DFT results

Q: What does r²SCAN give for Sc2CrMoN4 (space group C2, no. 5)?
A: The maximum altermagnetic spin splitting is 0.22 eV, the mean altermagnetic spin-splitting energy ⟨ΔE⟩ is 0.049 eV and the altermagnetic (AM) stabilisation energy ΔE = min(E_non-AM) − min(E_AM) is 7.9 meV per magnetic atom.

Task: estimate the r²SCAN shifted to the HSE06 gap result for ordered W0.5Mo0.5O3 (space group R3m, no. 160).
Answer: static index of refraction (electronic only) 2.28, high-frequency dielectric constant 5.18, n at 589 nm 2.38, static electronic birefringence 0.241, 589 nm birefringence 0.276 and V-number 16

Q: What does r²SCAN give for Sr3Mg7Ga4 (space group C2/m)?
A: The reflectivity (450 nm) is 60 %, the reflectivity (550 nm) is 58 %, the reflectivity (633 nm) is 60 % and the reflectivity (650 nm) is 61 %.

Q: What does r²SCAN give for an isolated In solute atom in HfMn6Sn6 (space group P6/mmm, no. 191) (remark: it replaces Sn; with a chemical potential of 0.0 eV for the replaced atom)?
A: The solution enthalpy referenced to the pure solute element is -0.10 eV.

Q: What does HSE06 + spin-orbit coupling give for hole carriers in Ba3Bi2O6 (space group P-1, no. 2) (remark: The holes are so heavy that they may hop rather than move in bands, which the calculation assumes)?
A: The maximum power factor divided by relaxation time at room temperature is 3.5 ×10¹⁰ W/(m K² s).

Q: What does r²SCAN+rVV10 give for Li2PbI4 (space group C2/m)?
A: The calculated band gap E_g is 2.78 eV.

Q: What does r²SCAN give for BaRhCu2 (space group R3m, no. 160)?
A: The (ρλ)_ab is 11.58 10⁻¹⁶ Ω m² and the c-axis resistivity scaling figure of merit (ρ_0λ) is 57.93 10⁻¹⁶ Ω m².

Q: What does vdW-DF-cx give for A15 Cr3Ga (space group Pm-3n, no. 223)?
A: The magnetic moment per atom is 0.00 μ_B/atom.

Q: What does r²SCAN give for Sb substituting for As in Li3YAs2 (space group C2/m) (1 in 8)?
A: The cell length a is 7.389 Å, the lattice parameter b is 4.263 Å, the lattice parameter c is 6.841 Å, the average distance from the dopant site to its 10 nearest neighbors is 2.884 Å and the relative change in mean atomic volume is 2.791 %.

Task: estimate the r²SCAN with hybrid band edges result for amorphous Zr0.8Y0.2O1.63N0.18 on GaN (remark: a learned potential made the glass).
Answer: valence band discontinuity (barrier for holes) 0.578 eV

Q: What does OFR2 give for the neutral indium vacancy (V_In) (site 4 of 6) in In6AlSb7 (space group P1, no. 1) (28-atom simulation cell, with respect to the elemental phases) (remark: doubtful: it includes the strain energy of another functional's geometry)?
A: The formation energy is 2.66 eV.

Task: estimate the PET-MAD-S 1.6 (machine-learned potential) result for Hf2Ir (space group I4/mmm, no. 139).
Answer: E_f -0.69 eV atom⁻¹

Q: What does r²SCAN give for Cu3TaSe2S2 (space group Cmm2, no. 35)?
A: The mean phonon frequency ⟨ω⟩ for Cu atoms is 129 cm⁻¹, the mean phonon frequency ⟨ω⟩ for Ta atoms is 163 cm⁻¹, the mean phonon frequency ⟨ω⟩ for Se atoms is 163 cm⁻¹ and the mean phonon frequency ⟨ω⟩ for S atoms is 278 cm⁻¹.

Task: estimate the r²SCAN result for Hf2Cu2GeSiAs2 (space group P-4m2, no. 115) (remark: metallic, and in good metals electrons carry most of the heat).
Answer: bulk-to-shear modulus ratio 1.70, speed of longitudinal sound waves 5.00 km/s, transverse sound velocity 2.87 km/s, average sound speed v_avg 3.19 km/s, Debye temperature 376 K and κ_L,min 0.94 W m-1 K-1

Task: estimate the r²SCAN result for the Zr8CN2(110) surface (space group C2/m, no. 12) (outermost layer a half-occupied layer of C, subsurface Zr).
Answer: surface energy per unit area 2.06 J m-2

Task: estimate the vdW-DF3-opt1 result for Ta2WPtSe8 (space group P-6m2, no. 187).
Answer: density of states N(E) averaged over approximately E_F ± 0.4 eV 0.543 states/eV per atom